PdTl2F8 [C2/m] / r2SCAN shifted to the HSE06 gap / calculated blueshift of the absorption onset from the bandgap: 0.23 eV / direct absorption onset at α = 10 μm⁻¹: 2.87 eV / direct contribution to the absorption coefficient at 589 nm: 1.2 per μm / theoretical maximum power conversion efficiency of a 0.5 μm thick solar cell from direct absorption: 19.7 %
YGa2 [I41/amd] / r2SCAN / Y 4d partial density of states at the Fermi level per eV per Y atom: 0.77 / Ga 4s partial density of states at the Fermi level per eV per Ga atom: 0.013 / Ga 4p partial density of states at the Fermi level per eV per Ga atom: 0.24
Zn3Cu2 [P-3m1] / PET-OMAD-S (machine-learned potential) / softest optical mode frequency at q = 0 (negative if unstable): 77.80 cm⁻¹
LaCu2P2 [P-3m1] / r2SCAN / absorption cross section per unit volume of a small sphere in water from 400 to 700 nm: 15 μm²/μm³ / absorption cross section per unit volume of a small sphere in water from 700 to 1350 nm: 12 μm²/μm³